Crystal, Space group, Functional, Result
δ-dinickel silicide, -, r2SCAN+D4, unit cell volume 126.5 Å³; number of formula units Z 4; volume per atom 10.54 Å³
MoW7, Im-3m, MACE-MPA-0 (machine-learned potential), unit cell volume 255.4 Å³; number of formula units Z 2; volume per atom 15.96 Å³
cubic FeWTa2, "Fm-3m, no. 225", r2SCAN, unit cell volume 250.2 Å³; number of atoms in the cell 16
trigonal K2Fr4I3Cl3, "P-3m1, no. 164", r2SCAN, unit cell volume (12 atoms) 569.4 Å³